Calculated properties

| Compound | Space group | Case | Functional | Hole mass (harmonic mean over directions) [m_e] | Energy relative to the unstrained cell [meV/atom] | Mean in-plane stress, positive in tension [GPa] |
|---|---|---|---|---|---|---|
| Ge2Si3 | Imma | +2% biaxial strain in the (010) plane, other dimensions held | r2SCAN meta-GGA | 0.158 | 10.82 | 4.060 |